Simulation summary

Calculations on ZnCd₃S₂Te₂ (R3m, #160) ((0001) in-plane biaxial strain of +1%) with HISS+SOC yield a theoretical band gap of 1.0 eV.